[DFT-r2SCAN] Mn2SiB2 (Cmmm): Mn 3d orbital occupancy per atom = 5.9, mean energy of the filled manganese 3d states measured from the Fermi level = -2.93 eV, Si 3p orbital occupancy per atom = 2.8, mean energy of the filled silicon 3p states measured from the Fermi level = -5.72 eV, B 2p orbital occupancy per atom = 2.7, mean energy of the filled boron 2p states measured from the Fermi level = -6.18 eV
[DFT-r2SCAN] SnTa(PO4)3 (R3c): P 3p orbital occupancy per atom = 1.0, occupied P 3p band center relative to the valence band maximum = -5.18 eV, O 2p orbital occupancy per atom = 5.0, occupied O 2p band center relative to the valence band maximum = -2.85 eV
[DFT-r2SCAN] MgB2C2 (No. 64): B 2p orbital occupancy per atom = 2.4, C 2p orbital occupancy per atom = 3.6, occupied C 2p band center relative to the valence band maximum = -3.94 eV
[DFT-r2SCAN] SrPtRhO6 (No. 149): Pt 5d orbital occupancy per atom = 7.3, occupied Pt 5d band center relative to the valence band maximum = -4.58 eV, Rh 4d orbital occupancy per atom = 6.7, occupied Rh 4d band center relative to the valence band maximum = -4.34 eV, O 2p orbital occupancy per atom = 4.8, occupied O 2p band center relative to the valence band maximum = -3.49 eV
[DFT-r2SCAN] zinc pyroarsenate (No. 15): O 2p orbital occupancy per atom = 5.1, occupied O 2p band center relative to the valence band maximum = -2.95 eV
[DFT-r2SCAN] Gd3Ag3Ge2Si (No. 189): Ge 4s orbital occupancy per atom = 1.4, mean energy of the filled germanium 4s states measured from the Fermi level = -8.63 eV, Ge 4p orbital occupancy per atom = 3.2, mean energy of the filled germanium 4p states measured from the Fermi level = -2.26 eV, Si 3p orbital occupancy per atom = 3.3, mean energy of the filled silicon 3p states measured from the Fermi level = -2.59 eV
[DFT-r2SCAN] Ce3Pb5Sn2 (No. 65): Ce 5d orbital occupancy per atom = 2.2, mean energy of the filled cerium 5d states measured from the Fermi level = -2.20 eV, Ce 4f orbital occupancy per atom = 1.2, mean energy of the filled cerium 4f states measured from the Fermi level = -0.42 eV, Pb 6s orbital occupancy per atom = 1.6, mean energy of the filled lead 6s states measured from the Fermi level = -8.43 eV
[r²SCAN+rVV10] Ba2PbTe3 (Immm): Ba 5p orbital occupancy per atom = 6.0, occupied Ba 5p band center relative to the valence band maximum = -12.46 eV, Pb 6s orbital occupancy per atom = 2.0, occupied Pb 6s band center relative to the valence band maximum = -7.08 eV, Pb 6p orbital occupancy per atom = 1.7, Te 5s orbital occupancy per atom = 1.8
[DFT-r2SCAN] Ba9In3N2 (No. 164): N 2p orbital occupancy per atom = 4.7, mean energy of the filled nitrogen 2p states measured from the Fermi level = -1.95 eV
[DFT-r2SCAN] La2Pd3InGe4 (No. 115): Ge 4p orbital occupancy per atom = 2.8, mean energy of the filled germanium 4p states measured from the Fermi level = -3.15 eV
[DFT-r2SCAN] Cs2TiPo3O12 (R-3m): O 2p orbital occupancy per atom = 4.9, occupied O 2p band center relative to the valence band maximum = -1.93 eV
[DFT-r2SCAN] Zr5GeSb2 (No. 140): Zr 4d orbital occupancy per atom = 3.2, mean energy of the filled zirconium 4d states measured from the Fermi level = -1.89 eV, Ge 4s orbital occupancy per atom = 1.3, mean energy of the filled germanium 4s states measured from the Fermi level = -9.31 eV, Ge 4p orbital occupancy per atom = 2.9, mean energy of the filled germanium 4p states measured from the Fermi level = -3.38 eV
[DFT-r2SCAN] Tl2URu3O12 (No. 1): U 5f orbital occupancy per atom = 2.5, mean energy of the filled uranium 5f states measured from the Fermi level = -2.60 eV, Ru 4d orbital occupancy per atom = 5.5, mean energy of the filled ruthenium 4d states measured from the Fermi level = -4.50 eV, O 2p orbital occupancy per atom = 4.7, mean energy of the filled oxygen 2p states measured from the Fermi level = -3.44 eV
[DFT-r2SCAN] Sr4Ca3Rh2 (No. 12): Rh 4d orbital occupancy per atom = 9.1, mean energy of the filled rhodium 4d states measured from the Fermi level = -1.59 eV
[DFT-r2SCAN] Co2Pd6Cu (No. 187): Co 3d orbital occupancy per atom = 7.6, mean energy of the filled cobalt 3d states measured from the Fermi level = -2.92 eV, Pd 4d orbital occupancy per atom = 9.3, mean energy of the filled palladium 4d states measured from the Fermi level = -2.87 eV, Cu 3d orbital occupancy per atom = 9.8, mean energy of the filled copper 3d states measured from the Fermi level = -2.07 eV
[DFT-r2SCAN] Sc3Ga3Si (No. 44): Si 3p orbital occupancy per atom = 3.1, mean energy of the filled silicon 3p states measured from the Fermi level = -3.59 eV
[DFT-r2SCAN] Rh3AuAl4 (P4/mmm): Rh 4d orbital occupancy per atom = 8.5, mean energy of the filled rhodium 4d states measured from the Fermi level = -3.47 eV, Au 5d orbital occupancy per atom = 9.6, mean energy of the filled gold 5d states measured from the Fermi level = -5.96 eV, Al 3p orbital occupancy per atom = 2.1, mean energy of the filled aluminum 3p states measured from the Fermi level = -4.86 eV
[r²SCAN+rVV10] RbKSc2Br8 (No. 148): Rb 4p orbital occupancy per atom = 6.0, occupied Rb 4p band center relative to the valence band maximum = -9.21 eV, K 3p orbital occupancy per atom = 6.0, occupied K 3p band center relative to the valence band maximum = -11.66 eV, Sc 3d orbital occupancy per atom = 1.6, Br 4p orbital occupancy per atom = 5.5
[DFT-r2SCAN] KHgPdF6 (No. 5): F 2p orbital occupancy per atom = 5.6, occupied F 2p band center relative to the valence band maximum = -3.69 eV
[DFT-r2SCAN] LaAu6Zn6 (No. 71): Zn 3d orbital occupancy per atom = 10, mean energy of the filled zinc 3d states measured from the Fermi level = -7.79 eV
[r²SCAN+rVV10] CsRb2H3 (No. 164): Cs 5p orbital occupancy per atom = 6.0, occupied Cs 5p band center relative to the valence band maximum = -8.38 eV, Rb 4p orbital occupancy per atom = 6.0, occupied Rb 4p band center relative to the valence band maximum = -10.62 eV, H 1s orbital occupancy per atom = 1.6, occupied H 1s band center relative to the valence band maximum = -0.59 eV
[DFT-r2SCAN] Mg3AgBi (No. 11): Ag 4d orbital occupancy per atom = 9.9, mean energy of the filled silver 4d states measured from the Fermi level = -5.54 eV, Bi 6s orbital occupancy per atom = 1.9, mean energy of the filled bismuth 6s states measured from the Fermi level = -11.51 eV, Bi 6p orbital occupancy per atom = 4.6, mean energy of the filled bismuth 6p states measured from the Fermi level = -3.07 eV
[r²SCAN+rVV10] C30H24F6N8O8S2Zn (No. 2): N 2p orbital occupancy per atom = 3.6, occupied N 2p band center relative to the valence band maximum = -4.86 eV, H 1s orbital occupancy per atom = 0.6, occupied H 1s band center relative to the valence band maximum = -5.90 eV, S 3p orbital occupancy per atom = 1.4, occupied S 3p band center relative to the valence band maximum = -6.92 eV
[r²SCAN+rVV10] Sr2Eu2SbAsO (No. 107): Sb 5p orbital occupancy per atom = 4.4, mean energy of the filled antimony 5p states measured from the Fermi level = -2.59 eV, As 4s orbital occupancy per atom = 1.6, mean energy of the filled arsenic 4s states measured from the Fermi level = -10.66 eV, As 4p orbital occupancy per atom = 4.4, mean energy of the filled arsenic 4p states measured from the Fermi level = -2.60 eV